| crystal | symmetry | functional | result |
|---|---|---|---|
| Cs4Cu2Cd5S8 | C2 | DFT-r2SCAN | volume 28.5 Å^3/atom |
| cubic ZrRh3B | Pm-3m, no. 221 | DFT-r2SCAN | rms atomic displacement of zirconium per Cartesian direction at 298 K 0.071 Å; rms atomic displacement of rhodium per Cartesian direction at 298 K 0.073 Å; rms atomic displacement of boron per Cartesian direction at 298 K 0.070 Å |
| Y2FeRuO7 | Imma | r2SCAN+U | saturation magnetic polarisation Js 0.18 T |
| tetragonal Zr2OsPtSb2 | P-4m2, no. 115 | DFT-r2SCAN | calculated direct gap Eg^dir 1.59 eV |